| formula | symmetry | case | functional | remark | result | experiment |
|---|---|---|---|---|---|---|
| rhombohedral Cr3 Ni1 O24 S6 | R3 | - | r2SCAN+U | - | mean on site force constant (Ni) 187 N/m; mean on site force constant (Cr) 363 N/m; mean on site force constant (S) 1125 N/m; mean on site force constant (O) 366 N/m | - |
| monoclinic Au2 Cl3 I1 Rb6 | C2/m | - | r2SCAN+rVV10 | - | nearest neighbours (Rb–Cl) 3.25 Å; nearest neighbours (Rb–Au) 3.43 Å; nearest neighbours (Rb–I) 3.54 Å | - |
| monoclinic Hf2 O1 Zr1 (021) | Cc | - | r2SCAN meta-GGA | - | surface energy 1.93 J/m² | - |
| monoclinic Nb1 O4 Ti1 | Cm | - | r2SCAN+U | - | bulk over shear modulus 2.26; longitudinal sound speed 8.26 km/s; transverse sound speed 4.36 km/s; mean sound speed 4.87 km/s; Debye temperature 648 K; minimum lattice thermal conductivity 1.9 W/(m K) | - |
| tetragonal Ag1 Ni12 Sb3 | P4/mmm | 121Sb Mössbauer spectrum | r2SCAN meta-GGA | - | mean isomer shift against InSb 2.94 mm/s | - |
| tetragonal Mg2 Mo1 O4 | P4$_{1}$22 | - | r2SCAN+U | - | mean on site force constant (Mg) 182 N/m; mean on site force constant (Mo) 443 N/m; mean on site force constant (O) 215 N/m | - |
| monoclinic Li1 O6 Pu2 Rb3 | C2/m | - | r2SCAN shifted to the HSE06 gap | - | refractive index at 589 nm (nearly perpendicular to the ab plane) 1.82; refractive index at 589 nm (at 5° from a) 2.07; refractive index at 589 nm (along b) 2.08 | - |
| monoclinic In4 Ni3 | C2/m | - | HSE06 hybrid DFT | - | density of states within about 0.2 eV of the Fermi level 0.386 states/eV per atom | - |
| La4SbTe3 | I4/mmm | - | r2SCAN+rVV10 | - | elastic constant (C11) 153 GPa; elastic constant (C12) 14.2 GPa; elastic constant (C13) 13.8 GPa; elastic constant (C33) 150 GPa; elastic constant (C44) 15.0 GPa; elastic constant (C66) 15.2 GPa | - |
| RbK2TeH | P4/mmm | - | DFT (PBEsol) | without LO-TO splitting | highest zone-center phonon frequency 738 cm⁻¹ | - |
| monoclinic B1 Ga1 O5 Si1 | P2$_{1}$ | - | r2SCAN meta-GGA | - | calculated least direct gap 3.92 eV | - |
| monoclinic Cu2 Mg1 Se3 Si1 Te1 | Cm | - | r2SCAN shifted to the HSE06 gap | - | calculated onset above band gap 0.15 eV; onset of direct absorption at 10 per μm 2.76 eV; direct absorption at 589 nm 2.6 per μm; efficiency of an ideal solar cell 0.5 μm thick by direct absorption 22.8 % | - |
| rhombohedral Eu6 Np1 O12 | R$\bar{3}$ | - | r2SCAN meta-GGA | - | site moments (Eu) 5.95 μB; site moments (Np) 1.05 μB | - |
| hexagonal Se8 Sn1 Ta4 | P6$_{3}$/mmc | - | r2SCAN meta-GGA | - | band centre from the Fermi level (filled shells, Se 4p) -3.51 eV | - |
| ilmenite-type NiMnO$_{3}$ | - | - | r2SCAN+U | - | net magnetic moment 0.20 μB per atom | saturation moment per atom 0.088 μB (298 K, room temperature, not ground state) |
| orthorhombic Ge1 Sc6 Zn5 | Cmmm | - | r2SCAN meta-GGA | - | calculated band gap 0.00 eV | - |